crystal & space group & system & functional & remark & result & expt. \\
\hline
a-BaO-Al$_2$O$_3$-HfO$_2$ (molar ratio 43.6:21.2:35.2) & - & - & r2SCAN+rVV10 & a learned potential made the glass & electronic dielectric constant 3.31; static permittivity ε$_s$ 12.8 & - \\
monoclinic Cu$_6$Si$_2$O$_7$ & C2/m, no. 12 & - & r²SCAN & - & mean atomic volume 11 A^3/atom & - \\
P4/mbm Hf3Si2(100) on I-42m Cu2CdSiTe4(110) & - & - & r2SCAN+rVV10 & this method failed a lab check: work of separation & work of separation W$_{sep}$ 2.41 J m⁻² & - \\
rhombohedral Ag$_2$PbHgBr$_6$ & R3, no. 146 & - & r2SCAN+rVV10 & - & formation enthalpy -0.6 eV/atom & - \\
monoclinic FeIr$_2$ & Cm, no. 8 & - & r²SCAN & metallic, and in good metals electrons carry most of the heat & B/G 2.00; speed of longitudinal sound waves 5.20 km/s; transverse wave speed c$_T$ 2.85 km/s; Debye-averaged speed of sound 3.17 km/s; Debye temperature T$_D$ 396 K; minimum lattice thermal conductivity κ$_{min}$ 1.1 W m⁻¹ K⁻¹ & - \\
Ba9Ca3La4Fe8O30 & P1 & - & r2SCAN+U & - & occupation n_5p per Ba atom 5.9; occupied Ba 5p band centre relative to the VBM -11.27 eV; occupation n_5d per La atom 1.3; occupied La 5d band centre relative to the VBM -2.80 eV; occupation n_4f per La atom 0.2; occupied La 4f band centre relative to the VBM -1.85 eV & - \\
monoclinic Sr$_2$TaN$_3$ & C2/c, no. 15 & - & r²SCAN & - & electron effective mass m$_n$* (density of states) 3.4 m_e; effective density of states for electrons at T = 300 K 1.6e+20 per cm³; ΔE to next CB 0.00 eV; m$_h$* 2.5 m_e; valence band DOS mass 3.8 m_e; hole effective density of states (Nv) at 300 K 1.9e+20 per cm³ & - \\
TiMnGeO5 & Pnnm & - & r2SCAN+U & - & formation enthalpy -2.4 eV/atom & - \\
tetragonal SrZrO$_3$ & I4/mcm, no. 140 & - & r2SCAN shifted to the HSE06 gap & - & photon energy at which the direct absorption coefficient reaches 1 μm⁻¹ 5.42 eV; calculated offset of the absorption onset above the band gap 0.19 eV; photon energy at which the direct absorption coefficient reaches 10 μm⁻¹ 5.75 eV; direct contribution to the absorption coefficient at 589 nm 0.00 per μm; ideal PCE at 0.5 μm absorber thickness (direct transitions only) 0.0 % & - \\
IrRhCdAl & F-43m & - & rSCAN & - & mean atomic volume 15 A^3/atom & - \\
pyrochlore La2Hf2O7 & Fd-3m & - & r2SCAN0 & without LO-TO splitting & maximum zone-center phonon frequency (no LO-TO splitting) 777 cm-1 & highest zone-centre phonon = 755 cm⁻¹ (pyrochlore, powder, highest Raman-active mode, F2g, Raman spectroscopy) \\
CuMnTeO6 & Pna21 & - & r2SCAN+U & - & net magnetic moment μ 0.0 μB per atom & - \\
tetragonal PdIn$_2$ & I4/mcm, no. 140 & - & optB88-vdW & - & D(E) averaged from about 0.4 eV below to about 0.4 eV above E$_F$ 0.414 states/eV per atom & - \\
monoclinic CuHg(SeO$_3$)$_2$ & P2$_1$/c, no. 14 & - & r2SCAN shifted to the HSE06 gap & - & photon energy at which the direct absorption coefficient reaches 1 μm⁻¹ 3.92 eV; calculated offset of the absorption onset above the band gap 0.06 eV; photon energy at which the direct absorption coefficient reaches 10 μm⁻¹ 4.18 eV; direct contribution to the absorption coefficient at 589 nm 0.00 per μm; ideal PCE at 0.5 μm absorber thickness (direct transitions only) 0.1 % & - \\
monoclinic KB$_5$O$_7$(OH)$_2$ & P2$_1$/c, no. 14 & - & r²SCAN & - & elastic stiffness constant C$_{46}$ 0.7 GPa & - \\
h-BN & P63/mmc & B on N's site next to Mg on B's site & HSE & B_N–Mg_B(+3) may not be converged; shallow levels aren't counted & highest stable charge state 3 e & - \\